First-principles data

compound & space group & functional & remark & result \\
\hline
U2CoPtSn & Pmc21 & PET-OMat-S (machine-learned potential) & doubtful: it relaxed to a cell whose proportions differ from the given one's by over 8% & unit cell volume (Z = 2) 203.1 Å³ \\
Tl2Rb3I5 & C2/m, monoclinic & r2SCAN+rVV10 & - & unit cell volume (20 atoms) 917.8 Å³; volume per atom 45.89 Å³ \\
Hf2Zr2O & P-3m1 & DFT-r2SCAN & - & conventional cell volume (5 atoms) 93.72 Å³ \\
Pt3In4 & Cmmm & DFT-r2SCAN & - & unit cell volume 272.1 Å³; number of atoms in the cell 14 \\
KRbTe & P4/nmm, tetragonal & r2SCAN+rVV10 & - & volume of the conventional unit cell (6 atoms) 259.4 Å³ \\
Pd2MnTe3 & C2/m, monoclinic & DFT-r2SCAN & - & unit-cell volume (Z = 4) 583.4 Å³ \\
Pd & Fm-3m & DFT-PBEsol & - & conventional cell volume 58.13 Å³; number of atoms in the cell 4; volume per atom 14.53 Å³ \\
C6H13ClN2 & Cmc2_1, orthorhombic & rev-vdW-DF2 & - & unit cell volume 708.8 Å³; number of formula units Z 4 \\
InHgPSe & R3m, rhombohedral & DFT (LDA) & - & volume of the conventional unit cell (hexagonal axes) 313.3 Å³; number of atoms in the cell 12 \\
MgZn23Ga24O24N24 & Cm & DFT-r2SCAN & - & volume of the unit cell (Z = 2) 2246 Å³; volume per atom 11.70 Å³ \\
Pu2SeS & P4/mmm, tetragonal & rMS-RPBEl & - & volume of the conventional unit cell 93.23 Å³; number of formula units Z 1 \\
Fe15Pt & Pm-3m, cubic & MEAM (force field) & - & unit-cell volume 191.1 Å³; number of atoms in the cell 16 \\
HgMgS2 & I-42d, tetragonal & SOGGA & - & unit cell volume 378.7 Å³; number of formula units Z 4 \\
Ta2ON2 & Pca21 & DFT-r2SCAN & - & unit cell volume (80 atoms) 904.8 Å³ \\
HgZnAc2 & Fm-3m, cubic & PET-OMat-S (machine-learned potential) & - & volume of the unit cell 507.6 Å³; number of formula units Z 4 \\
AuRb2Cs2Br3 & Cmmm, orthorhombic & r2SCAN+D3(BJ) & - & conventional cell volume (Z = 2) 706.8 Å³ \\
GeSi3O8 & R3m, rhombohedral & rigid-ion Morse (force field) & - & unit-cell volume (hexagonal axes) 645.8 Å³; number of formula units Z 3 \\
CoFe3 & R-3m, rhombohedral & DFT (LDA) & - & unit cell volume (hexagonal axes) 125.9 Å³; number of formula units Z 3; volume per atom 10.49 Å³ \\
CuPtScMg & F-43m, cubic & optPBE-vdW & - & cell volume V 269.0 Å³; number of formula units Z 4; volume per atom 16.81 Å³ \\
V2MgCuO6 & Amm2, orthorhombic & r2SCAN+U & - & conventional cell volume (20 atoms) 276.2 Å³ \\
Al7P5As2 & R3m & DFT-PBEsol & - & cell volume (hexagonal axes) 886.9 Å³; number of formula units Z 3 \\
RhZn2In & I4/mmm & DFT-r2SCAN & - & volume of the unit cell 123.1 Å³; number of formula units Z 2 \\
ThOHCl & R-3m, rhombohedral & r2SCAN+D4 & - & cell volume (hexagonal axes, 24 atoms) 405.9 Å³ \\
InGa4BN6 & Cm & DFT-PBEsol & - & unit cell volume 264.8 Å³; number of formula units Z 2 \\